First-principles data

We ran DFT-r2SCAN on Cs3RbAu4 (Pm-3m) and found that its density is 5.66 g/cm³, its energy above competing phases is 66 meV/atom and its cohesive energy is 2.34 eV/atom.
When Sr₃MgO₄ (Pm-3m) is calculated with DFT-PBEsol, the density is 4.702 g/cm³, the mean distance to the nearest neighbour is 2.493 Å, the lattice constant a is 4.987 Å and the mean distance from the Mg site to its 6 nearest neighbours is 2.493 Å.
When non-crystalline Zn₂₀.₃Al₁₅.₉In₇.₉O₅₅.₉ is calculated with r2SCAN+rVV10 (remark: a learned potential made the glass), the density is 4.987 g/cm³, the Young's modulus is 112.602 GPa, the mean coordination of the cations is 4.560, the mean bond length is 1.959 Å and the formation energy is -2.246 eV/atom.
We ran r2SCAN+rVV10 on HgBe3O4 (P21) and found that its density is 6.51 g/cm³, its energy above competing phases is 87 meV/atom and its cohesive energy is 5.27 eV/atom.
When In₄Al₂Sb₃As₃ (P3m1) is calculated with DFT-r2SCAN, the density is 5.119 g/cm³, the mean distance to the nearest neighbour is 2.621 Å, the lattice constant a is 4.369 Å, the lattice constant c is 21.65 Å and the mean distance from the Sb site to its 4 nearest neighbours is 2.757 Å.
We ran DFT-r2SCAN on YAuS2 (R-3m) and found that its density is 5.44 g/cm³, its energy above competing phases is 48 meV/atom and its cohesive energy is 4.86 eV/atom.
We ran DFT-PBEsol on Pt₆Mn₅Cu (C2/m) (remark: not the ground state) and found that its density is 14.67 g/cm³, its mean distance to the nearest neighbour is 2.634 Å, its lattice constant a is 9.131 Å, its lattice constant b is 5.535 Å, its lattice constant c is 8.093 Å and its β of the conventional cell is 123.4 °.
When Er2Be2SiO7 (P-421m) is calculated with r2SCANh, the density is 6.68 g/cm³ and the energy above competing phases is -13 meV/atom.